Sc3CrFe8 (R3m, no. 160) by r2SCAN → formation energy relative to the convex hull 39 meV/atom, E_coh per atom 4.49 eV atom⁻¹, density of states at the Fermi level 0.79 per eV per atom, band-structure Sommerfeld coefficient γ_band 22.2 mJ/(mol K²), density 6.15 g/cc
amorphous Ge5Te52Se43 by r²SCAN+rVV10 (remark: a learned potential made the glass) → vibrational entropy at 300 K 5.79 k_B per atom, zero-point energy 20.1 meV/atom
lithium metaplumbate (Li2PbO3) (C2/c, no. 15) by r2SCAN → heat capacity Cv at 50 K 21.0 J/(mol K), heat capacity Cv at 100 K 55.2 J/(mol K), heat capacity Cv at 200 K 102.6 J/(mol K), heat capacity Cv at 298 K 123.6 J/(mol K), heat capacity Cv at 600 K 142.2 J/(mol K), heat capacity Cv at 1000 K 147.0 J/(mol K)
YMn2Si3 (Cmcm, no. 63) by r2SCAN → formation energy relative to the convex hull 72 meV/atom, E_coh per atom 4.56 eV atom⁻¹, density of states at the Fermi level 0.33 per eV per atom, band-structure Sommerfeld coefficient γ_band 4.62 mJ/(mol K²), density 5.18 g/cc
C4H4BrCsN2O3 (P21/c) by r²SCAN+rVV10 → S_vib(50 K) 45 J/(mol K), S_vib(100 K) 105 J/(mol K), S_vib(200 K) 190 J/(mol K), S_vib(298 K) 255 J/(mol K), S_vib(600 K) 408 J/(mol K), S_vib(1000 K) 555 J/(mol K)
Fe6PtNi2 (C2/m, no. 12) by PBEsol+DMFT → γel 165.06 mJ/(mol K²)
Ir2CoZn (P4mm, no. 99), (110) slab, 3.8 Å thick film by PBEsol+DMFT → γel 70.48 mJ/(mol K²)
LaAgOTe (P4/nmm, no. 129), element: Ag by r²SCAN, harmonic → upper-to-lower edge frequency ratio of the lowest phonon band gap (r2SCAN, 1 if no gap) 1.28, r2SCAN-calculated energy of zero-point motion 29.7 meV/atom, r2SCAN vibrational entropy at 298 K 154.8 J/(mol K), Ag phonon band center from r2SCAN 73 cm-1, ⟨F⟩_Ag (r²SCAN) 40 N/m, square root of the one-axis MSD of silver atoms at 0 K calculated with the r²SCAN functional 0.0499 Å